[PBE] zinc-blende cadmium sulphide: unit cell volume = 208.7 Å³, number of formula units Z = 4
[PBEsol] Zr₂NiAu [Pmc2₁]: unit-cell volume = 144.5 Å³, number of formula units Z = 2
[r2SCAN] Zr₃Sn [Cmcm]: unit cell volume = 356.5 Å³, number of atoms in the cell = 16
[PBEsol] Mg₅Cu₃ [Cmmm]: cell volume V (16 atoms) = 264.7 Å³
[r2SCAN] Ba₂ZnGe₂O₇ [P-42₁m]: volume of the unit cell (24 atoms) = 390.0 Å³
[HSE06+D3] Cs₂Ba₂Mg₃(CO₃)₆ [R-3]: unit-cell volume (hexagonal axes, 93 atoms) = 1232 Å³
[PET-OMat-S (machine-learned potential)] WPt₄Ag₃ [I4/mmm]: unit-cell volume (Z = 2) = 260.9 Å³
[r2SCAN] MgZnTeSe [R3m]: unit-cell volume (hexagonal axes, 12 atoms) = 331.7 Å³, volume per atom = 27.64 Å³
[r2SCAN] Ge₃ZrTi₂O₉ [P4/mmm]: unit cell volume (15 atoms) = 185.5 Å³
[r2SCAN] ScNi4Au [F-43m]: unit-cell volume (24 atoms) = 309.6 Å³
[r2SCAN] MoRu2Cu [Fm-3m]: conventional cell volume (Z = 4) = 218.9 Å³
[PBEsol] ZrNb₃C₂P₂ [P3m1]: unit cell volume (Z = 1) = 110.1 Å³
[r²SCAN+rVV10] Li₂PtH₄ [I4/mmm]: volume of the unit cell (Z = 4) = 263.5 Å³
[PBEsol] BaCa₂S₃ [Immm]: volume of the unit cell (12 atoms) = 307.3 Å³, volume per atom = 25.61 Å³
[r2SCAN] B9O [Cmcm]: volume of the unit cell (160 atoms) = 1173 Å³
[LDA] Ca2TiNbSe6 [P-3m1]: cell volume = 227.9 Å³, number of atoms in the cell = 10
[r²SCAN+rVV10] MnSb2Se5 [P63/mmc]: cell volume = 409.4 Å³, number of atoms in the cell = 16
[LDA] hcp technetium: unit cell volume = 27.48 Å³, number of atoms in the cell = 2
[PET-MAD-S 1.6 (machine-learned potential)] TiNbCN [P-6m2]: unit-cell volume = 49.15 Å³, number of atoms in the cell = 4, volume per atom = 12.29 Å³
[r2SCAN] double perovskite LiLa₂SbO₆: unit-cell volume = 257.4 Å³, number of formula units Z = 2, volume per atom = 12.87 Å³
[r²SCAN+rVV10] Nb₂O₂(SO₄)₃ [Pna2₁]: unit cell volume (76 atoms) = 999.4 Å³
[LDA] ScBa₂TaO₆ [Amm2] (remark: doubtful): conventional cell volume (20 atoms) = 269.9 Å³
[r2SCAN] SnPbSi₄Ge₆ [C2]: conventional cell volume = 571.1 Å³, number of formula units Z = 2
[PBEsol] Fe₂Co₃PtNi₂ [Pmm2]: volume of the conventional unit cell (8 atoms) = 90.22 Å³